First-principles data

At the PBEsol level, BaZrN2 (P4/nmm) shows a cell volume (Z = 2) of 142.3 Å³ and a volume per atom of 17.79 Å³.
According to r²SCAN, TaMoB3 (Cmcm) has a unit cell volume (Z = 4) of 192.2 Å³.
According to PBEsol, LaY4Ag (P4/mmm) has a conventional cell volume (6 atoms) of 174.2 Å³ and a volume per atom of 29.04 Å³.
According to r²SCAN+rVV10, TeClF5 (P1) has a cell volume (7 atoms) of 117.9 Å³ and a volume per atom of 16.84 Å³.
According to PBEsol, RhAs2 (rhodium diarsenide) (P2_1/c) has a unit cell volume of 206.1 Å³, a number of formula units Z of 4 and a volume per atom of 17.17 Å³.
At the r²SCAN+rVV10 level, Sc4InN5 (I4/m) shows a unit cell volume of 231.1 Å³ and a number of formula units Z of 2.
At the LDA level, BaTiS3 (Amm2) shows a unit cell volume of 210.8 Å³ and a number of formula units Z of 2.
At the PET-OMat-S (machine-learned potential) level, zinc-blende AlAs (F-43m) shows a volume of the conventional unit cell (Z = 4) of 188.4 Å³ and a volume per atom of 23.55 Å³.
At the r²SCAN+D4 level, Te2O3F2 (P-1) shows a unit cell volume of 202.0 Å³ and a number of formula units Z of 2.
According to r²SCAN, AgTi4Se8 (F-43m) has a unit cell volume of 1202 Å³, a number of formula units Z of 4 and a volume per atom of 23.12 Å³.
According to MACE-MPA-0 (machine-learned potential), Sc3GaO (Pmmm) has a conventional cell volume (Z = 1) of 85.55 Å³.
According to r²SCAN, LaCdIn5 (P4/mmm) has a unit-cell volume (7 atoms) of 190.1 Å³.
According to PET-OMAD-S (machine-learned potential), PbBi (Pm-3m) has a unit-cell volume of 60.17 Å³ and a number of atoms in the cell of 2.
According to MS1, Ge (germanium) (I4/mmm) has a cell volume V of 191.5 Å³ and a number of atoms in the cell of 8.
At the MACE-MPA-0 (machine-learned potential) level, PtPb2 (I4/mcm) shows a cell volume V (12 atoms) of 293.6 Å³.
According to r²SCAN+rVV10, C13H24OS2 (P21) has a unit cell volume (Z = 2) of 655.2 Å³.
According to r²SCAN0, KAg2SbS3 (P-1) has a cell volume V (28 atoms) of 705.3 Å³ and a volume per atom of 25.19 Å³.
According to r²SCAN, LiHf2S4 (Fd-3m) has a unit-cell volume (Z = 8) of 1158 Å³.
According to SevenNet-l3i5 (machine-learned potential), SrAl2TiO6 (R32) has a volume of the conventional unit cell (hexagonal axes, 30 atoms) of 308.8 Å³ and a volume per atom of 10.29 Å³.
According to r²SCAN+rVV10, RbLuSiS4 (Pnma) has a unit-cell volume of 688.5 Å³ and a number of formula units Z of 4.
According to PET-OMat-S (machine-learned potential), Ti3Te (Pm-3m) has a conventional cell volume of 71.26 Å³, a number of atoms in the cell of 4 and a volume per atom of 17.81 Å³.
According to r²SCAN+U, GaV2O5 (Cc) has a unit cell volume (Z = 4) of 324.8 Å³.
At the rev-vdW-DF2 level, VWMo2Se8 (Imm2) shows a unit-cell volume (Z = 2) of 487.9 Å³ and a volume per atom of 20.33 Å³.
At the PBEsol level, Sc2MnCuC (P4/mmm) (remark: not the ground state) shows a unit cell volume (5 atoms) of 73.38 Å³.
At the r²SCAN level, Y3ScO (Pm-3m) shows a cell volume (5 atoms) of 116.1 Å³.
At the r²SCAN level, AlZr3GeSiSe3 (P-4m2) shows a cell volume V (18 atoms) of 344.2 Å³ and a volume per atom of 19.12 Å³.
At the r²SCAN+rVV10 level, GaTe3Cl4 (P1) shows a cell volume (16 atoms) of 516.0 Å³.
At the SevenNet-l3i5 (machine-learned potential) level, GeCr2O4 (Fd-3m) (remark: not the ground state) shows a volume of the conventional unit cell (56 atoms) of 676.0 Å³.
At the r²SCAN level, Sc5Ir2Ga5 (Immm) shows a unit cell volume of 432.7 Å³, a number of atoms in the cell of 24 and a volume per atom of 18.03 Å³.
According to r²SCAN+rVV10, AcOCl (actinium oxychloride) (P4/nmm) has a unit cell volume of 127.4 Å³ and a number of atoms in the cell of 6.
At the r²SCAN+rVV10 level, La3Pt2NiSn3 (P-62m) shows a volume of the unit cell (Z = 1) of 207.5 Å³.
According to r²SCAN, SrMnIrO6 (P312) has a unit-cell volume (Z = 1) of 119.5 Å³.